Calculated properties

According to revTPSS, B<sub>8</sub>P<sub>2</sub>As<sub>2</sub>Bi<sub>3</sub>Sb in Pm (remark: doubtful: it includes the strain energy of another functional's geometry) has an energy of mixing ΔE<sub>mix</sub> (reference states: B<sub>4</sub>PAsSb<sub>2</sub> and B<sub>4</sub>PAsBi<sub>2</sub>, both in space group R3m) of 1.293 meV/atom.